1. amorphous Ta75Al14Zr11 oxide: r²SCAN with HSE06's shift (remark: a learned potential made the glass) calculated optical gap E_opt from Tauc extrapolation 4.806 eV, refractive index at a wavelength of 633 nm 2.025
2. amorphous Nb₀.₁₁Te₀.₈₉Ox: r²SCAN with HSE06's shift (remark: a learned potential made the glass) calculated optical gap E_opt from Tauc extrapolation 3.599 eV, refractive index at a wavelength of 633 nm 2.195
3. amorphous silicon calcium boron oxynitride (Si₀.₆₂Ca₀.₂₆B₀.₁₂O₀.₈₂₃N₀.₅₇₂): r²SCAN with HSE06's shift (remark: a learned potential made the glass) calculated optical gap E_opt from Tauc extrapolation 5.209 eV, refractive index at a wavelength of 633 nm 1.758
4. amorphous hafnium zirconium aluminum oxynitride (Hf₀.₅Zr₀.₃₄Al₀.₁₆O₁.₃₂₆N₀.₃₉₆): r²SCAN with HSE06's shift (remark: a learned potential made the glass) calculated optical gap E_opt from Tauc extrapolation 3.729 eV, refractive index at a wavelength of 633 nm 2.249
5. amorphous Hf₀.₄₈La₀.₂₃Al₀.₂₂Ta₀.₀₇O₁.₈₁: r²SCAN with HSE06's shift (remark: a learned potential made the glass) calculated optical gap E_opt from Tauc extrapolation 5.415 eV, refractive index at a wavelength of 633 nm 2.008
6. amorphous As₀.₄₅Se₀.₃Ge₀.₂₅: r²SCAN with HSE06's shift (remark: a learned potential made the glass; this method failed a lab check: Tauc gap, between like materials) calculated optical gap E_opt from Tauc extrapolation 0.911 eV
7. amorphous Ba39Al35Si26 oxide: r²SCAN with HSE06's shift (remark: a learned potential made the glass) calculated optical gap E_opt from Tauc extrapolation 5.710 eV, refractive index at a wavelength of 633 nm 1.672
8. amorphous Se₀.₅₁As₀.₄In₀.₀₉: r²SCAN with HSE06's shift (remark: a learned potential made the glass; this method failed a lab check: Tauc gap, between like materials) calculated optical gap E_opt from Tauc extrapolation 1.352 eV
9. amorphous silicon boron calcium oxynitride (Si₀.₆₆B₀.₂₁Ca₀.₁₃O₁.₃₇₃N₀.₂₆₁): r²SCAN with HSE06's shift (remark: a learned potential made the glass) calculated optical gap E_opt from Tauc extrapolation 5.932 eV, refractive index at a wavelength of 633 nm 1.599
10. amorphous Sb₀.₄₃Se₀.₂₆Ge₀.₂₄Te₀.₀₇: r²SCAN with HSE06's shift (remark: a learned potential made the glass; this method failed a lab check: Tauc gap, between like materials) calculated optical gap E_opt from Tauc extrapolation 0.468 eV
11. amorphous silicon aluminum boron oxynitride (Si₀.₅₄Al₀.₃B₀.₁₆O₀.₈₁₂N₀.₆₃₈): r²SCAN with HSE06's shift (remark: a learned potential made the glass) calculated optical gap E_opt from Tauc extrapolation 5.17 eV, refractive index at a wavelength of 633 nm 1.756
12. amorphous Ta₀.₅₈Pb₀.₃₆Nb₀.₀₆O₁.₉₆: r²SCAN with HSE06's shift (remark: a learned potential made the glass) calculated optical gap E_opt from Tauc extrapolation 4.051 eV, refractive index at a wavelength of 633 nm 2.159
13. amorphous As44Se56: r²SCAN with HSE06's shift (remark: a learned potential made the glass; this method failed a lab check: Tauc gap, between like materials) calculated optical gap E_opt from Tauc extrapolation 1.548 eV
14. amorphous hafnium aluminum yttrium lanthanum oxynitride (Hf₀.₄₃Al₀.₃₁Y₀.₁₅La₀.₁₁O₁.₁₆₄N₀.₃₆₇): r²SCAN with HSE06's shift (remark: a learned potential made the glass) calculated optical gap E_opt from Tauc extrapolation 4.002 eV, refractive index at a wavelength of 633 nm 2.100
15. amorphous aluminum silicon boron oxynitride (Al₀.₈Si₀.₁₃B₀.₀₇O₀.₆₂₆N₀.₆₂₆): r²SCAN with HSE06's shift (remark: a learned potential made the glass) calculated optical gap E_opt from Tauc extrapolation 4.66 eV, refractive index at a wavelength of 633 nm 1.880
16. amorphous Si₀.₉₅P₀.₀₅Ox: r²SCAN with HSE06's shift (remark: a learned potential made the glass) calculated optical gap E_opt from Tauc extrapolation 7.590 eV, refractive index at a wavelength of 633 nm 1.464
17. amorphous Hf57La43 oxide: r²SCAN with HSE06's shift (remark: a learned potential made the glass) calculated optical gap E_opt from Tauc extrapolation 5.319 eV, refractive index at a wavelength of 633 nm 2.074
18. amorphous Al₀.₅₈Si₀.₄₂O₁.₇₁: r²SCAN with HSE06's shift (remark: a learned potential made the glass) calculated optical gap E_opt from Tauc extrapolation 6.109 eV, refractive index at a wavelength of 633 nm 1.599
19. amorphous Si15As6Se79: r²SCAN with HSE06's shift (remark: a learned potential made the glass; this method failed a lab check: Tauc gap, between like materials) calculated optical gap E_opt from Tauc extrapolation 1.708 eV
20. amorphous Al₀.₄₉Si₀.₃₂P₀.₁₉O₁.₈₅: r²SCAN with HSE06's shift (remark: a learned potential made the glass) calculated optical gap E_opt from Tauc extrapolation 6.756 eV, refractive index at a wavelength of 633 nm 1.537
21. amorphous Se₀.₇₆Ge₀.₁₉Sn₀.₀₅: r²SCAN with HSE06's shift (remark: a learned potential made the glass; this method failed a lab check: Tauc gap, between like materials) calculated optical gap E_opt from Tauc extrapolation 1.663 eV
22. amorphous Al78B10Li7Si5 oxide: r²SCAN with HSE06's shift (remark: a learned potential made the glass) calculated optical gap E_opt from Tauc extrapolation 5.842 eV, refractive index at a wavelength of 633 nm 1.637
23. amorphous Zr₀.₆La₀.₄O₁.₈: r²SCAN with HSE06's shift (remark: a learned potential made the glass) calculated optical gap E_opt from Tauc extrapolation 5.212 eV, refractive index at a wavelength of 633 nm 2.115
24. amorphous Sn58In31Ge11 oxide: r²SCAN with HSE06's shift (remark: a learned potential made the glass) calculated optical gap E_opt from Tauc extrapolation 2.300 eV, refractive index at a wavelength of 633 nm 2.059
25. amorphous Ta₀.₅₉Ge₀.₄₁O₂.₂₉: r²SCAN with HSE06's shift (remark: a learned potential made the glass) calculated optical gap E_opt from Tauc extrapolation 4.886 eV, refractive index at a wavelength of 633 nm 1.932
26. amorphous Ta₀.₅₉Si₀.₃₁Sr₀.₁O₂.₁₉: r²SCAN with HSE06's shift (remark: a learned potential made the glass) calculated optical gap E_opt from Tauc extrapolation 4.785 eV, refractive index at a wavelength of 633 nm 1.866
27. amorphous zirconium hafnium oxide (Zr₀.₅₅Hf₀.₄₅O₂): r²SCAN with HSE06's shift (remark: a learned potential made the glass) calculated optical gap E_opt from Tauc extrapolation 5.144 eV, refractive index at a wavelength of 633 nm 2.131
28. amorphous HfZrTiOx (Hf:Zr:Ti = 78:12:10): r²SCAN with HSE06's shift (remark: a learned potential made the glass) calculated optical gap E_opt from Tauc extrapolation 4.37 eV, refractive index at a wavelength of 633 nm 2.134
29. amorphous Si₀.₅₁P₀.₂₆Li₀.₂₃O₁.₇₈: r²SCAN with HSE06's shift (remark: a learned potential made the glass) calculated optical gap E_opt from Tauc extrapolation 7.306 eV, refractive index at a wavelength of 633 nm 1.495
30. amorphous Hf49Al24Si15Sc12 oxynitride with 28% N: r²SCAN with HSE06's shift (remark: a learned potential made the glass) calculated optical gap E_opt from Tauc extrapolation 4.094 eV, refractive index at a wavelength of 633 nm 2.115